With HSE, we obtain for the lanthanum indium oxide LaIn₃O₆ (No. 146) a unit cell volume (hexagonal axes, Z = 3) of 409.5 Å³ and a volume per atom of 13.65 Å³.

With r²SCAN, we obtain for HgBeZn₂S₂Se₂ (No. 3) a unit cell volume (Z = 1) of 168.9 Å³.

Calculations on Sc₄Se₃STe₂ (No. 5) with vdW-DF3-opt1 yield a unit cell volume (20 atoms) of 508.2 Å³.

Calculations on Sr4Be2Sb2S3 (P-3m1) with r²SCAN+rVV10 yield a unit cell volume (11 atoms) of 280.8 Å³ and a volume per atom of 25.53 Å³.

With r²SCAN, we obtain for LaAsTe (No. 129) a unit cell volume of 171.9 Å³ and a number of atoms in the cell of 6.

Calculations on sodium tetrahydroaluminate (No. 88) with optB86b-vdW yield a unit cell volume of 272.4 Å³ and a number of atoms in the cell of 24.

With r²SCAN, we obtain for Ba2LaCu2VO8 (P4/mmm) a unit cell volume (14 atoms) of 180.7 Å³.

With GGA-PBEsol, we obtain for Ca₂Pb₄Se₃S₃ (No. 10) a unit cell volume of 314.5 Å³ and a number of atoms in the cell of 12.

Calculations on intermetallic MnCoNi₆ (No. 123) with GGA-PBEsol yield a unit cell volume (Z = 1) of 85.16 Å³.

With r²SCAN+rVV10, we obtain for tritin tetranitride (No. 220) a unit cell volume of 409.4 Å³ and a number of atoms in the cell of 28.

With MACE-MPA-0 (machine-learned potential), we obtain for ZnAl2Se4 (I-42m) a unit cell volume (14 atoms) of 345.6 Å³.

With DFT-LDA, we obtain for intermetallic TaNi₃ (No. 69) a unit cell volume (16 atoms) of 184.9 Å³.

With r²SCAN, we obtain for the barium manganese oxide Ba₂MnO₄ (No. 62) a unit cell volume (28 atoms) of 463.7 Å³.

With r²SCAN+D3(BJ), we obtain for the scandium vanadium nitride Sc₂VN₃ (No. 164) a unit cell volume (6 atoms) of 60.81 Å³ and a volume per atom of 10.13 Å³.

With r²SCAN, we obtain for the lutetium iridium boride Lu₅Ir₃B (No. 193) a unit cell volume of 349.0 Å³ and a number of atoms in the cell of 18.

Calculations on intermetallic ScZr₅Al₂ (No. 55) with r²SCAN yield a unit cell volume of 335.4 Å³ and a number of atoms in the cell of 16.

With r²SCAN, we obtain for Ag₂InAlSeS₃ (No. 1) a unit cell volume of 189.3 Å³ and a number of formula units Z of 1.

With GGA-PBEsol, we obtain for intermetallic Nb₃Cr (No. 225) a unit cell volume (Z = 4) of 253.7 Å³.

Calculations on LiLa2NbO6 (P21/c) with r²SCAN yield a unit cell volume (Z = 2) of 258.1 Å³.

With HSE, we obtain for NaAgPbSe2 (P2/c) a unit cell volume (10 atoms) of 280.5 Å³.

With GGA-PBEsol, we obtain for Be2Zn3S5 (R3m) a unit cell volume (hexagonal axes, 30 atoms) of 515.9 Å³.

With r²SCAN, we obtain for the copper mercury aluminum selenide CuHg₂AlSe₄ (No. 82) a unit cell volume (16 atoms) of 403.5 Å³.

Calculations on B3P2N (Cmc21) with GGA-PBE yield a unit cell volume of 233.4 Å³ and a number of atoms in the cell of 24.

With rMS-RPBEl, we obtain for LiCo2Si (Fm-3m) a unit cell volume (Z = 4) of 159.9 Å³.

Calculations on Ba2Ga2Ti4O13 (C2/m) with r²SCAN+U yield a unit cell volume of 530.9 Å³ and a number of formula units Z of 2.

Calculations on wurtzite InAs (P63mc) with SCAN+rVV10 yield a unit cell volume of 111.9 Å³, a number of atoms in the cell of 4 and a volume per atom of 27.98 Å³.

Calculations on ZnAlSbSe (No. 160) with GGA-PBEsol yield a unit cell volume (hexagonal axes, Z = 3) of 310.3 Å³ and a volume per atom of 25.86 Å³.

With optB88-vdW, we obtain for Pb3Cd2SeTe4 (R-3m) a unit cell volume (hexagonal axes) of 938.8 Å³, a number of formula units Z of 3 and a volume per atom of 31.29 Å³.

With r²SCAN, we obtain for the barium copper oxide BaCu₂O₄ (No. 88) a unit cell volume of 371.8 Å³ and a number of atoms in the cell of 28.

Calculations on intermetallic HfZrRu₂Bi₂ (No. 115) with SCAN+rVV10 yield a unit cell volume (6 atoms) of 128.6 Å³.

Calculations on intermetallic Rh₅Ni (No. 123) with AM05 yield a unit cell volume (6 atoms) of 77.33 Å³.

With r²SCAN, we obtain for KLiSn (Cmcm) a unit cell volume of 452.3 Å³, a number of atoms in the cell of 12 and a volume per atom of 37.69 Å³.